formula, symmetry, case, theory, remark, result
LuAu4, I4/m, -, r²SCAN, -, plasma energy (a) 5.3 eV; plasma energy (c) 5.2 eV
In2Se3, Cm, -, r²SCAN+rVV10, -, shear modulus 14 GPa; Young's modulus 38 GPa
LaHfBiO6, P312, -, HSE06, -, lowest optical phonon at the zone centre (negative if imaginary) 80.86 cm⁻¹
Li2PtAl, F-43m, -, r²SCAN, -, electron-phonon coupling constant λ 0.371; electrons' mean free path at 300 K 12.98 nm
Na2UO2(P2O7), Pna21, -, r²SCAN, -, distance to the next valence band 0.00 eV
KIn3Cr2O8(OH)6, R-3m, -, r²SCAN, -, "rms displacement at 298 K (K, c) 0.106 Å; rms displacement at 298 K (K, perpendicular to c) 0.176 Å; rms displacement at 298 K (In, c) 0.103 Å; rms displacement at 298 K (In, perpendicular to c) 0.085 Å; rms displacement at 298 K (Cr, c) 0.081 Å; rms displacement at 298 K (Cr, perpendicular to c) 0.104 Å"
BaRhPt2Ga4, R-3m, "Pd substituting for Rh (Pd_{Rh}), 1 out of 4", HSE06, -, density of states within about 0.4 eV of the Fermi level 0.318 states/eV per atom
C9H6CrO3, P21/m, "H monovacancy (V_{H}), Wyckoff position 4f (0.47, 0.14, 0.86)", r²SCAN+rVV10 with HSE06 band edges, further charges may be stable, zero phonon line (hole capture at charge -1) 2.68 eV; relaxation energy (hole capture at charge -1) 0.68 eV; mean phonon energy (hole capture at charge -1) 108 meV; emission peak if radiative (hole capture at charge -1) 1.99 eV; emission width at 300 K (hole capture at charge -1) 0.65 eV